Calculated properties

DFT (PBEsol) predicts that a (100) slab of MoIr8 (thickness ≈ 8 Å, indexed as {110} in the underlying cubic cell, Pd substituted for the outermost Ir) (remark: doubtful) has a DOS near EF (about ±0.2 eV) of 1.233 states/eV per atom.
hybrid DFT (HSE06) gives tetragonal HfTa5Si4 (P4/m) a DOS near EF (about ±0.2 eV) of 0.370 states/eV per atom.
DFT (r2SCAN) gives Rh4NiIn5 (P4/mmm) a DOS near EF (about ±0.2 eV) of 0.422 states/eV per atom.
vdW-DF3-opt1 predicts that tetragonal Ti2CuAl2 (I4mm) ((001)-plane biaxial strain: +2%) has a DOS near EF (about ±0.2 eV) of 0.666 states/eV per atom.
DFT (r2SCAN) gives rhombohedral V5Si (R-3m) (remark: doubtful: the cells may differ in a second way, such as a distortion that only some of them made, so their differences needn't come from the stated change) a DOS near EF (about ±0.2 eV) of 0.878 states/eV per atom.
rev-vdW-DF2 predicts that orthorhombic La2PdCu (Amm2) has a DOS near EF (about ±0.2 eV) of 0.981 states/eV per atom and a mean Fermi speed of 3.136 10⁵ m/s.
AM05 predicts that tetragonal In4RhCu (I422) has a DOS near EF (about ±0.2 eV) of 0.414 states/eV per atom.
DFT (PBEsol) gives hexagonal Hf2CBi (P6_3/mmc) a DOS near EF (about ±0.2 eV) of 0.425 states/eV per atom.
MS-PBEl gives tetragonal RuCo2CuAl4 (I4/mmm) a DOS near EF (about ±0.2 eV) of 0.292 states/eV per atom.
mBEEF predicts that hexagonal V4N2AsSb (P-6m2) has a DOS near EF (about ±0.2 eV) of 0.824 states/eV per atom.
v2-sregTM predicts that hexagonal V2CSb (P6_3/mmc) ((0001)-plane biaxial strain: +3%) has a DOS near EF (about ±0.2 eV) of 0.956 states/eV per atom.
DFT (r2SCAN) predicts that rhombohedral Cu4In2Sn (R-3m) (at p = 3 GPa) has a DOS near EF (about ±0.2 eV) of 0.320 states/eV per atom.
DFT (LDA) gives a (0001) slab of rhombohedral Fe3Ir (R-3m) (t_film = 4.3 Å) a DOS near EF (about ±0.2 eV) of 1.319 states/eV per atom, a spin polarization near the Fermi level of -8.92 % and a highest spin moment of any atom of 2.799 μB.
optB88-vdW predicts that trigonal SrMgAg2Ga2 (P-3m1) has a DOS near EF (about ±0.2 eV) of 0.429 states/eV per atom.
DFT (LDA) predicts that Ti2AlC MAX phase (P63/mmc) (+1% uniaxial strain along [0001]) has a DOS near EF (about ±0.2 eV) of 0.351 states/eV per atom.
DFT (r2SCAN) predicts that orthorhombic TiPt3 (Pmmn) has a DOS near EF (about ±0.2 eV) of 0.413 states/eV per atom.
DFT (PBEsol) predicts that trigonal Ta2Ru (P-3m1) has a DOS near EF (about ±0.2 eV) of 0.403 states/eV per atom.
rSCAN gives cubic PtRu3 (Pm-3m) a DOS near EF (about ±0.2 eV) of 0.987 states/eV per atom and a mean Fermi speed of 6.241 10⁵ m/s.
DFT (r2SCAN) gives hexagonal CaAg2Ga3 (P6/mmm) a DOS near EF (about ±0.2 eV) of 0.253 states/eV per atom.
DFT (LDA) predicts that monoclinic V2W (C2/m) has a DOS near EF (about ±0.2 eV) of 1.130 states/eV per atom.
rev-vdW-DF2 predicts that tetragonal Nb7Ta (I4/mmm) has a DOS near EF (about ±0.2 eV) of 1.492 states/eV per atom.
DFT (PBEsol) gives rhombohedral BaPdCdGa (R3m) (uniaxial strain ε = +2% along [0001]) a DOS near EF (about ±0.2 eV) of 0.608 states/eV per atom, a mean Fermi speed of 4.859 10⁵ m/s, a strain-induced change in total energy of 1.074 meV/atom and a uniaxial stress (tension positive) of 0.738 GPa.
SCAN gives hexagonal RhCu7 (P-6m2) a DOS near EF (about ±0.2 eV) of 0.384 states/eV per atom.
AM05 gives hexagonal Ni3Sn (P6_3/mmc) a DOS near EF (about ±0.2 eV) of 0.579 states/eV per atom.